We ran PBEsol on LaLuMn2Al6 in Fm-3m and found that its unit-cell volume is 747.2 Å³ and its number of formula units Z is 4. When OsC4O4 in Ibam is calculated with rVV10, the unit-cell volume (36 atoms) is 560.5 Å³.